Simulation summary

Compound & Symmetry & Functional & Unit-cell volume [Å³] & Number of atoms in the cell \\
\hline
BaAuAl$_2$Ge & I4mm & r2SCAN meta-GGA & 224.6 & 10 \\